{"compound": "tetragonal SnLaOSe2", "space_group": "P4/nmm, No. 129", "method": "r2SCAN+rVV10", "heat of formation [eV/atom]": -1.92}
{"compound": "monoclinic MoVLiO6", "space_group": "Cm, No. 8", "method": "r2SCAN", "heat of formation [eV/atom]": -2.32}